Simulation summary

compound  symmetry  functional  remark  result
HfSi2C3  P3m1  GGA-PBEsol  -  cell volume (Z = 1) 72.23 Å³; volume per atom 12.04 Å³
NbTa2Ge2Si4  C2  MACE-MPA-0 (machine-learned potential)  -  unit cell volume (18 atoms) 270.7 Å³; volume per atom 15.04 Å³
NaLaS2  C2  r²SCAN  -  unit cell volume 611.0 Å³; number of formula units Z 6
ZrIr2Cu  P4/mmm  r²SCAN+rVV10  -  unit cell volume (4 atoms) 59.55 Å³; volume per atom 14.89 Å³
L10 CoPt  P4/mmm  SevenNet-l3i5 (machine-learned potential)  -  conventional cell volume (Z = 1) 27.15 Å³
CdHg2Zn2Te5  R3m  r²SCAN  -  volume of the unit cell (hexagonal axes) 977.7 Å³; number of atoms in the cell 30
BaIr4Ge6  I-42m  r²SCAN+rVV10+SOC  -  cell volume V 404.9 Å³; number of atoms in the cell 22
Mn2CoNi  Pmmm  PET-OMat-S (machine-learned potential)  not the ground state  unit cell volume 42.44 Å³; number of formula units Z 1
wurtzite MgS  P63mc  optB88-vdW  -  unit cell volume 93.48 Å³; number of atoms in the cell 4; volume per atom 23.37 Å³
Ta2WMoP4  Pmm2  r²SCAN  -  cell volume V 120.8 Å³; number of formula units Z 1; volume per atom 15.10 Å³
perovskite CaPdH3  Pm-3m  r²SCAN  -  cell volume V (5 atoms) 50.82 Å³; volume per atom 10.16 Å³
ThSi2-type BaGe2  I41/amd  MS2  -  volume of the unit cell (Z = 4) 330.4 Å³